| Compound | Space group | Functional | Magnetic moment at the cerium sites with the 4f moments of promethium omitted [Bohr magnetons] |
|---|---|---|---|
| CePmO<sub>2</sub>I<sub>2</sub> | P4mm | r²SCAN+rVV10 | 0.93 |